Calculated properties

Q: What does DFT-HSE06 give for TiPt<sub>2</sub>Al [P4/mmm]?
A: The unit cell volume is 58.50 Å³ and the number of formula units Z is 1.

Q: What does DFT-r2SCAN give for NiPdZn<sub>2</sub>As<sub>2</sub> [P-4m2]?
A: The unit cell volume is 96.44 Å³ and the number of formula units Z is 1.

Q: What does MS-B86bl give for chalcopyrite BeSiAs<sub>2</sub>?
A: The unit cell volume (Z = 4) is 308.0 Å³ and the volume per atom is 19.25 Å³.

Task: estimate the DFT-PBEsol result for K<sub>2</sub>NbCl<sub>2</sub>Br<sub>4</sub> [C2/m].
Answer: unit cell volume 523.9 Å³ and number of atoms in the cell 18

Q: What does DFT-PBEsol give for Ge<sub>2</sub>Sn<sub>5</sub>Si [Cmm2]?
A: The unit cell volume is 502.1 Å³ and the number of formula units Z is 2.

Q: What does DFT-PBE give for rock-salt SrPo?
A: The unit cell volume (8 atoms) is 325.4 Å³.

Task: estimate the rVV10 result for PtTa<sub>2</sub>Te<sub>6</sub> [C2/m].
Answer: unit cell volume 512.7 Å³ and number of formula units Z 2

Q: What does r²SCAN+rVV10 give for TlNiCl<sub>3</sub> [P6<sub>3</sub>/mmc]?
A: The unit cell volume (20 atoms) is 449.4 Å³.

Task: estimate the AM05 result for Rb<sub>2</sub>SBr<sub>4</sub> [I4/mmm].
Answer: unit cell volume (Z = 2) 549.7 Å³

Task: estimate the DFT-r2SCAN result for LiBSe<sub>2</sub> [I-42d].
Answer: unit cell volume (16 atoms) 284.4 Å³

Q: What does DFT-HSE06 give for BeHg3Te2S2 [Cmm2]?
A: The unit cell volume is 431.7 Å³ and the number of atoms in the cell is 16.

Q: What does r²SCAN+rVV10 give for CoGaNb<sub>4</sub>Te<sub>4</sub> [Ibam]?
A: The unit cell volume (40 atoms) is 942.8 Å³.

Task: estimate the r²SCAN+rVV10 result for Ba<sub>5</sub>Bi<sub>3</sub>F [I4/mcm].
Answer: unit cell volume 1411 Å³, number of atoms in the cell 36 and volume per atom 39.19 Å³

Q: What does r²SCAN+rVV10 give for La<sub>3</sub>CuBr<sub>3</sub> [Pm-3m]?
A: The unit cell volume (7 atoms) is 222.0 Å³.

Q: What does DFT (LDA) give for GaAlNP [P-4m2]?
A: The unit cell volume (8 atoms) is 118.0 Å³.

Task: estimate the DFT-r2SCAN result for La<sub>2</sub>GaAlO<sub>6</sub> [R-3].
Answer: unit cell volume (hexagonal axes) 340.2 Å³ and number of atoms in the cell 30

Q: What does DFT-HSE06 give for NaFe<sub>2</sub>BiO<sub>6</sub> [R3]?
A: The unit cell volume (hexagonal axes, 30 atoms) is 327.8 Å³.

Task: estimate the PET-MAD-S 1.6 (machine-learned potential) result for LiCl [P6<sub>3</sub>mc].
Answer: unit cell volume (4 atoms) 82.00 Å³

Q: What does DFT-PBEsol give for Cd5SeTe4 [R3m]?
A: The unit cell volume (hexagonal axes) is 989.4 Å³ and the number of formula units Z is 3.

Q: What does r²SCAN+D3(BJ)-ATM give for InGaAl2N4 [I-4]?
A: The unit cell volume (16 atoms) is 187.3 Å³.

Task: estimate the GFN1-xTB (tight binding) result for GaAlP<sub>2</sub> [R3m].
Answer: unit cell volume (hexagonal axes) 262.9 Å³ and number of atoms in the cell 12

Q: What does DFT-PBEsol give for Y2GaN3 [Immm]?
A: The unit cell volume is 154.6 Å³, the number of formula units Z is 2 and the volume per atom is 12.88 Å³.

Q: What does DFT-HSE06 give for MgHgZn<sub>2</sub>Te<sub>4</sub> [I-42m]?
A: The unit cell volume is 506.8 Å³ and the number of formula units Z is 2.

Task: estimate the SOGGA result for SrZnCdGeSi [C2].
Answer: unit cell volume 206.7 Å³ and number of atoms in the cell 10